DFT results

formula	symmetry	system	theory	remark	result
Zr2HfSe6	P-3m1, No. 164	free holes	r²SCAN + SOC	The undoped crystal's own electrons and holes change the coefficient by 10 μV/K or more up to 10¹⁸ per cm³ at 600 K and up to 10¹⁹ at 900 K, and the second set's often at heavier doping and lower temperature too. Those values hang on the gap, and on giving electrons and holes the same relaxation time. r2SCAN usually makes a gap too narrow. HSE06 gives these bands a gap of 0.82 eV	thermopower at 300 K for a doping level of 1e+18 cm⁻³ 484 μV K⁻¹; thermopower at 300 K for a doping level of 1e+19 cm⁻³ 290 μV K⁻¹; thermopower at 300 K for a doping level of 1e+20 cm⁻³ 126 μV K⁻¹
Ti3HfBa4O12	I4mm, No. 107	free holes	HSE06 + SOC	-	thermopower at 300 K for a doping level of 1e+18 cm⁻³ 636 μV K⁻¹; thermopower at 300 K for a doping level of 1e+19 cm⁻³ 438 μV K⁻¹; thermopower at 300 K for a doping level of 1e+20 cm⁻³ 246 μV K⁻¹; thermopower at 300 K for a doping level of 1e+21 cm⁻³ 81 μV K⁻¹